First-principles data

Hf2PtAu (P2_1/m, no. 11)
functional: r2SCAN
unit cell volume (Z = 2): 154.4 Å³

Rb2PdF3Br (Amm2)
functional: r2SCAN+SOC
unit cell volume: 316.0 Å³
number of formula units Z: 2
volume per atom: 22.57 Å³

PdNiGe2 (P2_1/m, no. 11)
functional: PET-MAD-S 1.6 (machine-learned potential)
cell volume (Z = 2): 118.2 Å³

UPd2Sn3 (P6/mmm)
functional: PBEsol
remark: not the ground state
volume of the conventional unit cell (Z = 1): 129.6 Å³

TbSc2ZrP4 (I4/mmm, no. 139)
functional: r2SCAN
unit-cell volume: 316.2 Å³
number of formula units Z: 2
volume per atom: 19.76 Å³

TiNbCo5Al (Pmm2, no. 25)
functional: r2SCAN
unit cell volume: 95.57 Å³
number of atoms in the cell: 8

AuSn2Sb (R-3m, no. 166)
functional: r2SCAN
cell volume (hexagonal axes, Z = 3): 309.4 Å³

YNbO4 (Cmmm, no. 65)
functional: PBEsol
cell volume: 156.9 Å³
number of formula units Z: 2
volume per atom: 13.08 Å³